First-principles data

formula, symmetry, functional, result
CaY2S4, "Pnma, #62", r²SCAN, volume of the unit cell (Z = 4) 663.9 Å³
PuCl3, "P63/m, #176", PBEsol, volume of the unit cell (Z = 2) 191.1 Å³; volume per atom 23.89 Å³